Calculated properties

r²SCAN gives Sc2MgAg6 in C2/m a unit cell volume of 331.7 Å³, a number of atoms in the cell of 18 and a volume per atom of 18.43 Å³.
r²SCAN gives LaCu3 in Pnma a unit cell volume of 280.6 Å³, a number of formula units Z of 4 and a volume per atom of 17.54 Å³.
AM05 predicts that Zr4C3N in Pm-3m has a unit cell volume (Z = 1) of 100.1 Å³.
r²SCAN predicts that K2SrSn4 in Cmc21 has a unit cell volume (28 atoms) of 1062 Å³ and a volume per atom of 37.93 Å³.